formula & space group & theory & result \\
\hline
Ba$_{2}$ThC$_{6}$ (100) surface & P2$_{1}$/c & r2SCAN+rVV10 & work function 3.59 eV \\
CdSiSe$_{2}$S & #136 & r²SCAN & formation energy -0.67 eV per atom \\